Q: What does r²SCAN give for tetragonal AlCr2O6 [P42/mnm]?
A: The density is 4.56 g cm⁻³, the formation energy with respect to competing phases is 73 meV/atom, the cohesive energy Ec is 5.39 eV atom⁻¹ and the density of states at the Fermi energy is 0.28 per eV per atom.

Q: What does r²SCAN give for tetragonal Li3IrO3 [P42/mnm]?
A: The density is 6.21 g cm⁻³, the formation energy with respect to competing phases is 56 meV/atom and the cohesive energy Ec is 4.50 eV atom⁻¹.